Computed values

* PtCo$_{3}$Ni (R3m): EAM (force field) shear modulus (Hill average) 57.69 GPa, Young's modulus (Hill average) 156.5 GPa, elastic constant C11 277.9 GPa, elastic constant C12 144.7 GPa, elastic constant C13 123.9 GPa, elastic constant C33 294.9 GPa
* Ti$_{2}$Si$_{3}$C$_{5}$ (I$\bar{4}$m2): GGA-PBEsol shear modulus (Hill average) 83.93 GPa, Young's modulus (Hill average) 220.6 GPa, elastic constant C11 392.5 GPa, elastic constant C12 51.93 GPa, elastic constant C13 142.1 GPa
* NaHgInBr$_{6}$ (P312): GGA-PBEsol shear modulus (Hill average) 5.41 GPa, Young's modulus (Hill average) 14.76 GPa, elastic constant C11 33.47 GPa, elastic constant C12 20.74 GPa, elastic constant C13 10.49 GPa
* La2CuSi2 (C2/m): PET-OMAD-S (machine-learned potential) shear modulus (Hill average) 52.51 GPa, Young's modulus (Hill average) 127.5 GPa, Poisson's ratio (Hill average) 0.214, longitudinal speed of sound in a polycrystal 4.866 km/s, transverse speed of sound in a polycrystal 2.934 km/s, elastic Debye temperature 346.6 K
* ordered Al$_{2}$SiSe$_{0.5}$S$_{0.5}$ (P1): PET-OMAD-S (machine-learned potential) shear modulus (Hill average) 29.01 GPa, Young's modulus (Hill average) 75.17 GPa, highest zone-centre vibration of the computed cell 495.4 cm⁻¹, energy relative to the I-4 order 33.02 meV/atom, Poisson's ratio (Hill average) 0.295, longitudinal speed of sound in a polycrystal 6.271 km/s
* Co$_{10}$FeCu (Cm): PET-OMat-S (machine-learned potential) shear modulus (Hill average) 80.97 GPa, Young's modulus (Hill average) 199.5 GPa, Poisson's ratio (Hill average) 0.232, longitudinal speed of sound in a polycrystal 5.080 km/s, transverse speed of sound in a polycrystal 3.002 km/s, elastic Debye temperature 446.4 K
* Y$_{2}$Rh$_{3}$Al (R$\bar{3}$m): PET-OMat-S (machine-learned potential) shear modulus (Hill average) 49.98 GPa, Young's modulus (Hill average) 132.0 GPa, elastic constant C11 210.6 GPa, elastic constant C12 58.35 GPa, elastic constant C13 83.16 GPa, elastic constant C33 239.0 GPa
* elpasolite Cs$_{2}$NaYCl$_{6}$: GGA-PBEsol shear modulus (Hill average) 11.54 GPa, Young's modulus (Hill average) 29.27 GPa, elastic constant C11 43.27 GPa, elastic constant C12 9.93 GPa, elastic constant C44 8.99 GPa, Poisson's ratio (Hill average) 0.268
* Rb$_{2}$NaIrCl$_{6}$ (I4/m): r²SCAN shear modulus (Hill average) 8.97 GPa, Young's modulus (Hill average) 24.15 GPa, elastic constant C11 41.74 GPa, elastic constant C12 18.86 GPa, elastic constant C13 18.09 GPa
* ordered HgBe$_{2}$S$_{1.5}$Se$_{1.5}$ (P3m1): MACE-MPA-0+D3(BJ) (machine-learned potential) shear modulus (Hill average) 33.95 GPa, Young's modulus (Hill average) 89.08 GPa, elastic constant C11 115.7 GPa, elastic constant C12 53.05 GPa, elastic constant C13 51.48 GPa, elastic constant C33 178.7 GPa
* Ba$_{3}$InO$_{4}$F (I4/mcm): SevenNet-l3i5 (machine-learned potential) shear modulus (Hill average) 23.34 GPa, Young's modulus (Hill average) 62.78 GPa, elastic constant C11 94.18 GPa, elastic constant C12 50.60 GPa, elastic constant C13 47.59 GPa, elastic constant C33 134.3 GPa
* LuInSi$_{2}$O$_{7}$ (C2): PET-OMAD-S (machine-learned potential) shear modulus (Hill average) 58.28 GPa, Young's modulus (Hill average) 153.8 GPa, highest zone-centre vibration of the computed cell 1087 cm⁻¹, Poisson's ratio (Hill average) 0.320, longitudinal speed of sound in a polycrystal 6.273 km/s, transverse speed of sound in a polycrystal 3.229 km/s